- Rb2Mn3S4 (Ibam): DFT-r2SCAN unit cell volume 889.2 Å³, number of formula units Z 4
- FeAlO4 (#14): DFT-r2SCAN (remark: not the ground state) volume of the unit cell 107.0 Å³, number of atoms in the cell 12
- V2Sn3S10 (#12): rVV10 cell volume 643.8 Å³, number of formula units Z 2
- GaAl2As2P (P3m1): DFT-r2SCAN cell volume (6 atoms) 132.2 Å³
- AgInAu2Sn2 (#160): MACE-MPA-0 (machine-learned potential) cell volume V (hexagonal axes) 436.6 Å³, number of formula units Z 3, volume per atom 24.25 Å³
- 4H-ZnS (P63mc): DFT-r2SCAN conventional cell volume 156.6 Å³, number of formula units Z 4
- MgAu2SnS4 (#82): DFT-PBE unit cell volume 386.6 Å³, number of atoms in the cell 16
- In2Se3 (R3m): r2SCAN+rVV10 volume of the conventional unit cell (hexagonal axes) 409.5 Å³, number of atoms in the cell 15
- Al2TeSe4 (#87): DFT (LDA) cell volume V (Z = 2) 337.0 Å³
- D03 Ta3W: DFT-r2SCAN unit-cell volume 277.9 Å³, number of atoms in the cell 16
- Ti3TaAl2N2 (#187): DFT-r2SCAN unit cell volume (Z = 2) 212.6 Å³
- Y4RuPd (C2/c): DFT-r2SCAN volume of the conventional unit cell (24 atoms) 615.6 Å³